| Crystal | Space group | Theory | Magnetic moment [μB per formula unit] |
|---|---|---|---|
| TaFePt2 | I4/mmm | r2SCAN | 2.62 |